According to r2SCAN+U, MnPaNpO6 [P21/c] has a volume of 14 Å3/atom.
According to DFT (r2SCAN), Y₂Co₂Zn [Immm, #71] has a ρ × λ (worst axis) of 20.2 ×10⁻¹⁶ Ω m² and a current spin polarisation P of 49 %.
At the DFT (r2SCAN) level, Rh3Zn [I4/mmm] shows a C11 of 322 GPa, a C12 of 194 GPa, a C13 of 190 GPa, a C33 of 326 GPa, a C44 of 136 GPa and a C66 of 127 GPa.
At the r2SCAN+rVV10 level, CsPaSb₂ [R-3m, #166] shows a number of electrons in occupied 5p states per Cs atom of 6.0, an occupied Cs 5p band center relative to the valence band maximum of -9.05 eV, a number of electrons in occupied 6d states per Pa atom of 2.9, a number of electrons in occupied 5f states per Pa atom of 1.6, an occupied Pa 5f band center relative to the valence band maximum of -0.43 eV and a number of electrons in occupied 5s states per Sb atom of 1.5.
At the r2SCAN+rVV10 level, Mo(110) grown on cubic LaAlO₃(110) (remark: this method failed a lab check: work of separation) shows an ideal work of separation (W_sep) of 1.95 J/m2.
According to r2SCAN+U, K₂NaPuF₈ [I4/mmm, #139] has a calculated electronic band gap of 2.1 eV.
At the DFT (r2SCAN) level, NiPtZn3Sn2 [P63/mmc] shows a perceptual lightness L* of 79, a CIELAB red-green coordinate a* of -3, a b* coordinate in CIELAB colour space of -1 and a CIE 1976 a,b chroma of 3.
According to BLYP, VCu₃ [Fm-3m, #225] has a volume of 13 Å3/atom.
At the r2SCAN+rVV10 level, La9C48O8 [P-3m1] shows an elongation of the equilibrium crystal shape of 1, a flatness of the equilibrium crystal shape of 8.17, a largest {hkl} Wulff area fraction of 74 %, an average surface energy of the equilibrium crystal shape of 0.68 J/m2 and a sphericity of the Wulff shape of 0.50.
At the r2SCAN+rVV10 with HSE06 band edges level, a LuRh₂(100) contact to ZnGeN₂(010) (remark: this method failed a lab check: a barrier's change between two metals on one substrate) shows an n-SBH of 1.43 eV and a p-SBH of 1.84 eV.
According to HSE06@PBE, HZn₂PSe₅ [P-1, #2] has a calculated electronic band gap of 2.7 eV.
According to rVV10, Sr₂H₄SeS₃ [Cm, #8] (-3% uniaxial strain along [001]) has a minimum optical phonon frequency ω_min at the Γ point (imaginary modes negative) of 28.32 cm⁻¹.
According to DFT (r2SCAN), DyCuSi [P6₃/mmc, #194] has a DOS at the Fermi level of 0.37 per eV per atom.
According to r2SCAN+rVV10, RbTl₂AgBr₄ [Cmcm, #63] has a mean Bader charge on rubidium atoms of 0.85 e, a mean Bader charge on thallium atoms of 0.67 e, a mean Bader charge on silver atoms of 0.45 e and a mean Bader charge on bromine atoms of -0.66 e.
At the DFT (r2SCAN) level, Sc₃RhInGa₂Ge₂ [Amm2, #38] shows a perceptual lightness L* of 75, a CIELAB red-green coordinate a* of 1, a b* coordinate in CIELAB colour space of -4 and a CIE 1976 a,b chroma of 4.
According to r2SCAN+rVV10, amorphous 20.3PbO-5.2Bi₂O₃-4.9Al₂O₃-69.6SiO₂ (mol%) (remark: a learned potential made the glass) has a harmonic phonon specific heat at 500 K of 0.531 J/(g K) and a harmonic phonon specific heat at 600 K of 0.560 J/(g K).